r2SCAN meta-GGA gives the (20-1) surface of Hf2Nb2C3 [C2/m] (ending in Hf over C) a perpendicular relaxation of the outermost hafnium atoms away from the slab's central plane of -0.18 Å.

r2SCAN meta-GGA predicts that the (110) B1 CaO surface (terminated by half a layer of CaO, with CaO beneath) has a perpendicular relaxation of the outermost calcium atoms away from the slab's central plane of -0.16 Å and a perpendicular relaxation of the outermost oxygen atoms away from the slab's central plane of -0.18 Å.

r²SCAN+rVV10 predicts that the (112) ordered AlSb0.5As0.5 surface [#115] (Al-terminated, with AlSbAs beneath) has a perpendicular relaxation of the outermost aluminum atoms away from the slab's central plane of -0.55 Å.

r2SCAN meta-GGA gives the (120) surface of Nb9O21(PO4) [I-4] (ending in O over O, O, O and O) a perpendicular relaxation of the outermost oxygen atoms away from the slab's central plane of 0.14 Å.

r2SCAN meta-GGA gives the (001) Al2CS surface [#122] (terminated by half a layer of Al, with CS beneath) a perpendicular relaxation of the outermost aluminum atoms away from the slab's central plane of -0.41 Å.

r²SCAN+U predicts that the (011) surface of FeB2O4 [P-1] (ending in B over 2 O) has a perpendicular relaxation of the outermost boron atoms away from the slab's central plane of -0.31 Å.

r2SCAN meta-GGA gives the (010) Mo2N surface [#60] (N-terminated, with 2 Mo beneath) a perpendicular relaxation of the outermost nitrogen atoms away from the slab's central plane of -0.02 Å.

r²SCAN+rVV10 predicts that the (001) ordered Y2AsTe0.5Se0.5 surface [#10] (terminated by half a layer of TeSe, with 2 Y beneath) has a perpendicular relaxation of the outermost selenium atoms away from the slab's central plane of -0.23 Å and a perpendicular relaxation of the outermost tellurium atoms away from the slab's central plane of 0.11 Å.

r2SCAN meta-GGA gives the (10-10) CGeMn2 surface [#194] (terminated by Ge (out of Mn2Ge), with 2 Mn (out of Mn2Ge) and 2 C beneath) a perpendicular relaxation of the outermost germanium atoms away from the slab's central plane of -0.01 Å.

r2SCAN meta-GGA gives the (001) surface of HfAg [P4/nmm] (ending in Ag over Hf) a perpendicular relaxation of the outermost silver atoms away from the slab's central plane of 0.07 Å.

r2SCAN meta-GGA predicts that the (001) AsTi3 surface [#86] (terminated by As (out of TiAs), with Ti (out of TiAs) and Ti beneath) has a perpendicular relaxation of the outermost arsenic atoms away from the slab's central plane of 0.01 Å.

r2SCAN meta-GGA predicts that the (100) Cr5P3Zr surface [#11] (Cr-terminated, with P beneath) has a perpendicular relaxation of the outermost chromium atoms away from the slab's central plane of -0.06 Å.

r2SCAN meta-GGA gives the (01-12) La3O6Sc surface [#148] (terminated by O (out of LaO2), with LaO (out of LaO2) and La beneath) a perpendicular relaxation of the outermost oxygen atoms away from the slab's central plane of -0.13 Å.

r2SCAN meta-GGA gives the (100) C3Hf2Ta2 surface [#12] (terminated by half a layer of C, with HfTa beneath) a perpendicular relaxation of the outermost carbon atoms away from the slab's central plane of -0.18 Å.

r2SCAN meta-GGA gives the (110) O4Pd3Sr surface [#223] (terminated by half a layer of SrO2, with Pd beneath) a perpendicular relaxation of the outermost oxygen atoms away from the slab's central plane of -0.16 Å and a perpendicular relaxation of the outermost strontium atoms away from the slab's central plane of 0.02 Å.

r2SCAN meta-GGA gives the (010) La3O3Sb surface [#12] (La3O3Sb-terminated, with La3O3Sb beneath) a perpendicular relaxation of the outermost lanthanum atoms away from the slab's central plane of -0.13 Å and a perpendicular relaxation of the outermost antimony atoms away from the slab's central plane of -0.03 Å.